Computed values

compound & symmetry & theory & result \\
\hline
TiVO4 & #119 & DFT-PBE & unit cell volume 135.7 Å³; number of formula units Z 2 \\
MgPtSn & #216 & DFT-PBEsol & unit cell volume (Z = 4) 247.5 Å³ \\
L12 TaRh3 & #221 & rSCAN & unit cell volume 58.11 Å³; number of formula units Z 1 \\
Cd2Zn6SeSTe6 & Cm & DFT-r2SCAN & unit cell volume 901.4 Å³; number of atoms in the cell 32; volume per atom 28.17 Å³ \\